DFT results

At the PBEsol level, In5NAs4 (#44) shows a cell volume V (Z = 2) of 501.4 Å³.

According to r²SCAN, Al2CuHf (#123) has a volume of the unit cell of 63.32 Å³, a number of formula units Z of 1 and a volume per atom of 15.83 Å³.

At the RPBE level, NbInC2 (#186) shows a volume of the unit cell (Z = 2) of 127.8 Å³.

At the r²SCAN level, Al3CuNi2Lu3 (#189) shows a volume of the unit cell (Z = 1) of 155.2 Å³ and a volume per atom of 17.24 Å³.

According to r²SCANh, low-temperature GeS2 (#43) has a cell volume V (72 atoms) of 1999 Å³.

According to PBE, rock-salt BaSe has a volume of the conventional unit cell of 297.4 Å³ and a number of atoms in the cell of 8.

According to r²SCAN, AlTlMn2Zr2 (#63) has a unit-cell volume (Z = 4) of 446.4 Å³.

According to PBEsol, PtNiIr16 (#12) has a unit cell volume (36 atoms) of 501.9 Å³.

According to SevenNet-l3i5 (machine-learned potential), Ni5Co (#10) has a conventional cell volume (Z = 1) of 64.73 Å³.

At the PET-OMat-S (machine-learned potential) level, TiW2 (Fmmm) shows a cell volume V of 194.5 Å³ and a number of formula units Z of 4.

According to MS2, zinc-blende ZnSe (#216) has a conventional cell volume (8 atoms) of 180.7 Å³.

According to PBE+D3(BJ), MgSnO2 (#11) has a unit cell volume (8 atoms) of 128.7 Å³ and a volume per atom of 16.09 Å³.

At the LDA level, ZrSi (#225) shows a unit cell volume (8 atoms) of 149.0 Å³ and a volume per atom of 18.62 Å³.

At the r²SCAN level, BeO2 (#205) shows a unit cell volume of 78.53 Å³ and a number of formula units Z of 4.

At the r²SCAN level, CaO2 (#139) shows a cell volume of 71.94 Å³ and a number of atoms in the cell of 6.

At the PET-OMAD-S (machine-learned potential) level, Sn2In5 (#12) shows a cell volume of 362.6 Å³ and a number of atoms in the cell of 14.

At the HSE06 level, Er2O2S (#164) shows a unit-cell volume of 78.95 Å³ and a number of formula units Z of 1.

According to r²SCAN, Fe2Y3B2N3 (#139) has a unit-cell volume (20 atoms) of 243.6 Å³.

According to HSE03, CuCo3 (#139) has a cell volume of 94.80 Å³ and a number of atoms in the cell of 8.

At the r²SCAN level, SnInAg2 (#11) shows a cell volume of 174.1 Å³ and a number of formula units Z of 2.

At the PBEsol level, Au2RbK2CsP2 (#6) shows a cell volume of 238.4 Å³ and a number of formula units Z of 1.

According to SevenNet-l3i5 (machine-learned potential), Si3Ge5 (P-43m) has a volume of the unit cell of 178.8 Å³, a number of formula units Z of 1 and a volume per atom of 22.35 Å³.

At the rev-vdW-DF2 level, Mo3TaSe3Te5 (#156) shows a conventional cell volume (12 atoms) of 284.9 Å³ and a volume per atom of 23.74 Å³.

According to vdW-DF-cx, zinc-blende GaP (#216) has a volume of the unit cell (8 atoms) of 166.6 Å³ and a volume per atom of 20.83 Å³.

At the BLYP level, RhPt (#166) shows a cell volume (hexagonal axes, Z = 3) of 94.86 Å³.

At the PBE level, ordered Sc0.8In0.2N (#166) shows a unit cell volume (hexagonal axes, 30 atoms) of 355.0 Å³ and a volume per atom of 11.83 Å³.

According to r²SCAN, ZnCePO (#166) has a unit cell volume (hexagonal axes, Z = 6) of 430.8 Å³.

At the LDA level, cubic SnTe shows a conventional cell volume (Z = 4) of 241.0 Å³.

At the r²SCAN level, CoRu3In (Cm) shows a cell volume V (20 atoms) of 287.8 Å³.

According to HSE06+D3, CrSc2FeN4 (#5) has a volume of the conventional unit cell of 318.1 Å³ and a number of atoms in the cell of 32.

According to PBE, CdPbSeTe (#156) has a volume of the unit cell (Z = 1) of 155.0 Å³ and a volume per atom of 38.75 Å³.

According to HSE06, MgSc2CSn (#123) has a cell volume (5 atoms) of 90.08 Å³ and a volume per atom of 18.02 Å³.